formula; symmetry; method; remark; result
Pb4S2SeTe; Cm, monoclinic; MACE-MPA-0 (machine-learned potential); doubtful: it relaxed to a cell whose proportions differ from the given one's by over 8%; "volume of the unit cell 584.9 Å³; number of atoms in the cell 16"
CsHg2TlSe4; I222, orthorhombic; DFT-r2SCAN; -; "volume of the unit cell 565.6 Å³; number of formula units Z 2"
Eu2YTaO6; P2_1/c, monoclinic; DFT-r2SCAN; -; "volume of the unit cell 278.2 Å³; number of atoms in the cell 20"
Ba4Zr3TiO12; Im-3m, cubic; r2SCAN+rVV10; -; "volume of the unit cell 568.4 Å³; number of formula units Z 2; volume per atom 14.21 Å³"
perovskite KUO3; -; DFT-PBE; -; "volume of the unit cell 81.25 Å³; number of formula units Z 1"
zinc-blende GeC; F-43m; GFN1-xTB (tight binding); -; volume of the unit cell (Z = 4) 99.36 Å³
La3Ru8B6; Fmmm, orthorhombic; PET-OMat-S (machine-learned potential); -; "volume of the unit cell 962.5 Å³; number of atoms in the cell 68"
GaGeS3; P-31m, trigonal; r2SCAN+rVV10; -; volume of the unit cell (Z = 2) 206.2 Å³
Rb2CdGeCl6; Fm-3m, cubic; r2SCAN+rVV10; -; volume of the unit cell (Z = 4) 1120 Å³
SrGa4Se7; Pmn2_1, orthorhombic; r2SCAN+rVV10; -; "volume of the unit cell 626.6 Å³; number of formula units Z 2"
AcLuS3; Cmcm, orthorhombic; r2SCAN+D3(BJ)-ATM; -; "volume of the unit cell 490.4 Å³; number of atoms in the cell 20"
ZnAlP3; Pnn2, orthorhombic; DFT-r2SCAN; -; "volume of the unit cell 402.8 Å³; number of atoms in the cell 20"
MgPtO2; R-3m, rhombohedral; PET-OMat-S (machine-learned potential); -; "volume of the unit cell (hexagonal axes, 12 atoms) 134.8 Å³; volume per atom 11.23 Å³"
pyroxmangite (MnSiO3); -; r2SCAN+U; -; volume of the unit cell (70 atoms) 812.0 Å³
Mo13Se25; R3, rhombohedral; DFT-r2SCAN; -; volume of the unit cell (hexagonal axes, Z = 3) 2515 Å³
CuAl2-type Mo2B; -; DFT-r2SCAN; -; volume of the unit cell (12 atoms) 146.3 Å³
Na2Li2Cu6Mg2As4S13; I222, orthorhombic; DFT-HSE06; -; "volume of the unit cell 1239 Å³; number of atoms in the cell 58"
ZnRh2O4 spinel; -; r2SCAN+rVV10; -; "volume of the unit cell 613.2 Å³; number of formula units Z 8"
Rb2KRuF6; Fm-3m; DFT-PBEsol; -; "volume of the unit cell 704.4 Å³; number of atoms in the cell 40; volume per atom 17.61 Å³"
SrCaAl2; Amm2, orthorhombic; DFT-r2SCAN; -; "volume of the unit cell 250.9 Å³; number of atoms in the cell 8"
Ir8Ag; I4/mmm, tetragonal; DFT-HSE06; -; "volume of the unit cell 264.8 Å³; number of atoms in the cell 18"
SrCaInN; Cmcm, orthorhombic; DFT-r2SCAN; -; "volume of the unit cell 390.5 Å³; number of atoms in the cell 16"
W5Ru3; P-4m2, tetragonal; DFT-PBEsol; -; volume of the unit cell (8 atoms) 119.8 Å³
Hf3TeSe5; Cm, monoclinic; r2SCAN+rVV10; -; volume of the unit cell (18 atoms) 487.4 Å³